Cd4 S3 Te1 (R-3m, rhombohedral) by r2SCAN => unit cell volume (hexagonal axes, 24 atoms) 530.9 Å³
Co7Al (Fm-3m) by optB88-vdW => unit cell volume (Z = 4) 350.9 Å³
body-centered cubic columbium by LDA => unit-cell volume (2 atoms) 34.31 Å³, volume per atom 17.15 Å³
Au1 Ca2 P2 Pt1 (Amm2, orthorhombic) by PBEsol => volume of the conventional unit cell (12 atoms) 239.4 Å³
Er1 Ir1 Si3 (I4mm, tetragonal) by PBEsol => volume of the conventional unit cell (10 atoms) 167.2 Å³
Ag2 As1 Cl1 Tl2 (Pmn2_1, orthorhombic) by PBE => unit-cell volume (Z = 2) 349.5 Å³
Nb1 P2 Ta1 (Imm2, orthorhombic) by r2SCAN => unit cell volume 126.7 Å³, number of formula units Z 2
manganese monotelluride (Cmc2_1, orthorhombic) by r²SCANh => conventional cell volume (8 atoms) 256.5 Å³, volume per atom 32.06 Å³
Heusler Pd2HfIn by MS2 => unit cell volume 275.0 Å³, number of formula units Z 4
F1 Mo1 O4 Sc1 (C2/m, monoclinic) by PET-OMAD-S (machine-learned potential) => volume of the conventional unit cell 475.2 Å³, number of formula units Z 4
K2In2BiSb (C2/m) by r²SCAN+rVV10 => unit cell volume (24 atoms) 803.5 Å³
Nb3O8 (Pmma) by r2SCAN => unit cell volume (44 atoms) 593.1 Å³
white tin (elemental tin) by PBEsol => cell volume (4 atoms) 107.6 Å³
B19 VPt by HSE06 => cell volume V (Z = 2) 55.25 Å³
F5 In1 Sn1 (Immm, orthorhombic) by PBEsol => cell volume V (Z = 2) 284.8 Å³, volume per atom 20.34 Å³
Au1 Cu1 Sb2 Sn2 (P-4m2, tetragonal) by HSE06 => unit-cell volume 148.3 Å³, number of atoms in the cell 6
Bi1 La2 (I4/mmm, tetragonal) by r2SCAN => cell volume V (Z = 4) 414.0 Å³, volume per atom 34.50 Å³
Au2 F8 Rb1 (P-1, triclinic) by r2SCAN => unit-cell volume (Z = 1) 174.5 Å³, volume per atom 15.86 Å³
Ag2 Cu4 Pd3 Sn3 (P3m1, trigonal) by PBEsol => cell volume 186.4 Å³, number of atoms in the cell 12, volume per atom 15.53 Å³
Cs2Ba3(P2O7)2 (P212121) by vdW-DF3-opt2 => unit cell volume 1607 Å³, number of formula units Z 4, volume per atom 17.47 Å³
Al1 Co3 In2 Ir3 Sc3 (Imm2, orthorhombic) by HSE12s => conventional cell volume 361.6 Å³, number of atoms in the cell 24
iodine(V) oxide (P2_1, monoclinic) by r²SCAN+D4 => volume of the unit cell (Z = 2) 229.7 Å³
calcium dioxide (Cmcm, orthorhombic) by LDA (remark: doubtful: it relaxed to a cell whose proportions differ from the given one's by over 8%) => unit cell volume 155.8 Å³, number of formula units Z 4, volume per atom 12.99 Å³
As2 P1 Zr3 (Immm, orthorhombic) by r2SCAN => unit-cell volume 237.1 Å³, number of formula units Z 2
tin monophosphide (I4mm, tetragonal) by PBEsol => unit cell volume (Z = 2) 86.68 Å³
Al3 As1 Ga4 P6 (R3m, rhombohedral) by PBEsol => unit cell volume (hexagonal axes) 865.5 Å³, number of formula units Z 3, volume per atom 20.61 Å³
Ac1 Al1 Li2 S1 Se3 (Cm, monoclinic) by SCAN0 => conventional cell volume 366.3 Å³, number of atoms in the cell 16, volume per atom 22.90 Å³
Al1 As3 Ga1 In1 (P3m1, trigonal) by PBE => cell volume V 153.5 Å³, number of atoms in the cell 6
Cd2 Pr1 Rh1 (Cmcm, orthorhombic) by r2SCAN => unit cell volume 356.5 Å³, number of formula units Z 4
ZrRuCo2C (P4/mmm) by HISS => conventional cell volume 58.59 Å³, number of atoms in the cell 5, volume per atom 11.72 Å³
Al1 C1 Sc1 (Cmcm, orthorhombic) by r2SCAN => unit cell volume 182.2 Å³, number of atoms in the cell 12
hafnium pyroarsenate (Cc, monoclinic) by r2SCAN => unit cell volume 586.4 Å³, number of atoms in the cell 40